DFT results

Task: estimate the PBEsol+D3(BJ) result for monoclinic Hg2Zn3MgS2Se4 (space group No. 8).
Answer: calculated band gap Eg 0.4 eV